Crystal	Symmetry	System	Functional	Remark	Result
Sr₃Pd₂P₃	Cmcm, orthorhombic	-	DFT-r2SCAN	-	average Bader charge of Sr 1.41 e; average Bader charge of Pd -0.59 e; average Bader charge of P -1.01 e
Ti₅Fe₄Ga	P4/mmm, tetragonal	(101)-oriented surface, 5.7 Å film	DFT-r2SCAN	-	vacuum work function 3.86 eV
Mg₈Ni₂Rh	C2/m, monoclinic	-	DFT-r2SCAN	-	Vzz(Ni) 0.57 ×10²¹ V/m²; asymmetry parameter η of the Ni EFG tensor 0.39; magnitude of CQ(Ni) 2.22 MHz; highest Ni NQR frequency 1.14 MHz; Vzz(Rh) 1.50 ×10²¹ V/m²; asymmetry parameter η of the Rh EFG tensor 0.73
Tm₂Cu(SO₄)₂(TeO₃)₂	P1̄, triclinic	-	r2SCAN+U	-	Vzz(S) -1.67 ×10²¹ V/m²; asymmetry parameter η of the S EFG tensor 0.80; magnitude of CQ(S) 2.79 MHz; highest S NQR frequency 1.54 MHz
monoclinic ZrO₂	P2₁/c, monoclinic	strontium substitutional on zirconium adjacent to a carbon substitutional on oxygen	PBE0	the host may rearrange around C_O(+4)	binding energy of the complex (> 0 is attractive) for (C_O–Sr_Zr)²⁺ formed from C_O⁴⁺ + Sr_Zr²⁻ 2.30 eV
Zr4GaAsN2	P-6m2	-	DFT-r2SCAN	-	wavelength of the reflectance dip 520 nm; R at the reflectance dip 51 %
a-SiO₂-Al₂O₃-B₂O₃ (molar ratio 81:12.5:6.5)	-	-	r2SCAN+rVV10	a learned potential made the glass	longitudinal wave velocity 5.61 km/s; S-wave velocity 3.43 km/s
hexagonal Mg(0001) on cubic LaRu₂(111)	-	-	r2SCAN+rVV10	-	W_sep 1.50 J m-2; shortest interatomic distance across the interface 2.93 Å; ΔΦ (Mg relative to LaRu₂) 1.05 eV
BaSn₂O₃	C2/c, monoclinic	(010)-oriented surface, Ba termination above O	DFT-r2SCAN	-	mean tensile surface stress (τ11 + τ22)/2 0.2 N/m
double perovskite Ba2YSbO6	Fm-3m	-	DFT-PBEsol	-	lowest zone-centre optic mode frequency (negative when imaginary) -62.59 cm^-1
NiWO₄	P2/c, monoclinic	-	DFT-HSE06	-	electronic part of the relative permittivity (εel) 4.94; refractive index 2.22; birefringence δ 0.128; below-gap reflectance 0.144; electronic polarizability 8.72 Å³ per formula unit
UFe4Al8	I4/mmm	-	DFT-r2SCAN	metallic, and in good metals electrons carry most of the heat	PBEsol Wiedemann-Franz electronic thermal conductivity κel at 300 K 14 W/m·K; bulk-to-shear modulus ratio 1.36; compressional wave velocity 6.28 km/s; transverse acoustic velocity 3.83 km/s; Debye velocity 4.23 km/s; Debye temperature 514 K; κph,min 1.3 W/m·K
Ca₅Pd₆Ge₆	Im3̄m, cubic	-	DFT-r2SCAN	-	incompressibility 80 GPa
ordered Cd₀.₅Zn₀.₅Se₀.₅Te₀.₅	I2₁2₁2₁, orthorhombic	neutral tellurium vacancy (site 1 of 2), 32-atom cell, from the pure elements	DFT-r2SCAN	-	ΔEf 3.03 eV
Ca₂NbWO₆	P2₁/c, monoclinic	-	r2SCAN+U	-	electron DOS effective mass 1.8 m_e; electron effective density of states (Nc) at 300 K 6.1e+19 cm^-3; E(next same-spin CB) − E(lowest CB) 0.27 eV; effective hole mass 3.6 m_e; density of states effective mass of holes 5.0 m_e; valence-band effective DOS at 300 K 2.8e+20 cm^-3
EuIn	P4/mmm, tetragonal	-	DFT-r2SCAN	-	number of 5p electrons per indium atom in filled states 1.9; EF-referenced center of mass of the occupied In 5p partial DOS -1.47 eV